V2ZrScSb2 in I4mm, #107; DFT (r2SCAN); hull distance: 32 meV/atom; cohesive energy (E_coh): 4.66 eV atom⁻¹; DOS at E_F: 0.42 per eV per atom; band value of the electronic specific heat coefficient: 6.00 mJ/(mol K²); density ρ: 6.66 g cm⁻³; formation energy E_f calculated with spin–orbit coupling (SOC): -0.631 eV atom⁻¹
Pt8Ba2Ge in Amm2, #38; DFT (r2SCAN); hull distance: 0.0 meV/atom; cohesive energy (E_coh): 5.52 eV atom⁻¹; DOS at E_F: 0.45 per eV per atom; band value of the electronic specific heat coefficient: 11.7 mJ/(mol K²); density ρ: 14.52 g cm⁻³; formation energy E_f calculated with spin–orbit coupling (SOC): -0.628 eV atom⁻¹
Pd3B in Pnma, #62; DFT (r2SCAN); hull distance: 0.0 meV/atom; cohesive energy (E_coh): 4.89 eV atom⁻¹; DOS at E_F: 0.36 per eV per atom; band value of the electronic specific heat coefficient: 3.40 mJ/(mol K²); density ρ: 10.78 g cm⁻³; vs observed: density 10.925 g/cm³ (X-ray)
CuVO3 in Im-3; DFT (r2SCAN); hull distance: 75 meV/atom; cohesive energy (E_coh): 5.26 eV atom⁻¹; DOS at E_F: 0.27 per eV per atom; band value of the electronic specific heat coefficient: 3.15 mJ/(mol K²); density ρ: 5.74 g cm⁻³
Sn3GaSr in C2/m, #12; DFT (r2SCAN); hull distance: 117 meV/atom; cohesive energy (E_coh): 3.16 eV atom⁻¹; DOS at E_F: 0.39 per eV per atom; band value of the electronic specific heat coefficient: 4.55 mJ/(mol K²); density ρ: 6.11 g cm⁻³; formation energy E_f calculated with spin–orbit coupling (SOC): -0.274 eV atom⁻¹
Al4RhGe in I4_1/amd, #141; DFT (r2SCAN); hull distance: 5 meV/atom; cohesive energy (E_coh): 4.41 eV atom⁻¹; DOS at E_F: 0.27 per eV per atom; band value of the electronic specific heat coefficient: 3.84 mJ/(mol K²); density ρ: 4.49 g cm⁻³
TaW6Mo in P4/mmm; DFT (r2SCAN); hull distance: 10 meV/atom; cohesive energy (E_coh): 7.73 eV atom⁻¹; DOS at E_F: 0.34 per eV per atom; band value of the electronic specific heat coefficient: 6.32 mJ/(mol K²); density ρ: 17.8 g cm⁻³; formation energy E_f calculated with spin–orbit coupling (SOC): -0.053 eV atom⁻¹
AuCuSrSi2 in I-4m2, #119; DFT (r2SCAN); hull distance: 34 meV/atom; cohesive energy (E_coh): 4.14 eV atom⁻¹; DOS at E_F: 0.30 per eV per atom; band value of the electronic specific heat coefficient: 3.50 mJ/(mol K²); density ρ: 7.23 g cm⁻³; formation energy E_f calculated with spin–orbit coupling (SOC): -0.466 eV atom⁻¹